Simulation summary

Within HSE06 hybrid DFT, Li2SnGeTe4 (space group Cm) is found to have a theoretical band gap of 1.2 eV.
Within DFT (PBEsol), LiCu2BiS4 (space group I-42m) (+1.5% biaxial strain in (001), no Poisson relaxation) is found to have a lowest Γ-point phonon frequency excluding acoustic modes (imaginary reported as negative) of 69.37 cm-1.
Within r2SCAN with spin–orbit coupling, electrons in β-Al2TiO5 (space group Cmcm) is found to have a S at carrier concentration 1e+18 cm⁻³ and T = 900 K of -805 μV K⁻¹, a S at carrier concentration 1e+19 cm⁻³ and T = 900 K of -607 μV K⁻¹, a S at carrier concentration 1e+20 cm⁻³ and T = 900 K of -410 μV K⁻¹ and a S at carrier concentration 1e+21 cm⁻³ and T = 900 K of -224 μV K⁻¹.
Mg5Pd3 (space group P-62m) was studied in r2SCAN meta-GGA, where its palladium electric field gradient (Vzz) equals -9.60 ×10²¹ V/m², its Pd-site field-gradient asymmetry parameter equals 0.46, its Pd quadrupolar coupling constant CQ (absolute value) equals 153 MHz and its highest Pd NQR frequency equals 44.3 MHz.
Within r2SCAN+U, KHgUBr6 (space group P-31c) is found to have a Br quadrupolar coupling constant CQ (absolute value) of 92.8 MHz and a highest Br NQR frequency of 47.2 MHz.
SrPt3Al2 (space group P6/mmm) was studied in HSE06 with spin–orbit coupling, where its intrinsic Saa(300 K) equals 3 μV K⁻¹, its intrinsic Saa(600 K) equals 1 μV K⁻¹, its intrinsic Saa(900 K) equals -1 μV K⁻¹, its Seebeck tensor component Scc at 300 K without doping equals 1 μV K⁻¹, its Seebeck tensor component Scc at 600 K without doping equals 0 μV K⁻¹ and its Seebeck tensor component Scc at 900 K without doping equals -3 μV K⁻¹.
Within r2SCAN+DMFT at 600 K with a fixed double counting, paramagnetic, Co2PdZn2 (space group P4/nmm) is found to have a DMFT gap in the paramagnetic phase of 0.0 eV, a largest equal-time local moment ⟨m_z²⟩^(1/2) from dynamical mean-field theory (DMFT) of 1.65 Bohr magnetons and a largest screened local moment along one axis from paramagnetic DMFT of 1.02 Bohr magnetons.
Within r2SCAN meta-GGA, SrRhCu2Ga4 (space group R-3m) is found to have an average volume per atom of 18 Å^3/atom.